DFT results

With HSE06, we obtain for Al4GeSb2Te (I-42m) a volume of the unit cell (16 atoms) of 449.5 Å³. With HSE06, we obtain for CaRhPdGe2 (I-4m2) a unit cell volume of 181.4 Å³ and a number of formula units Z of 2. With PBEsol, we obtain for Ga2NAs (P3m1) a cell volume V (4 atoms) of 66.53 Å³ and a volume per atom of 16.63 Å³. Calculations on CaMgB8 (Pmn21) with MACE-MPA-0 (machine-learned potential) yield a cell volume V of 187.2 Å³ and a number of atoms in the cell of 20.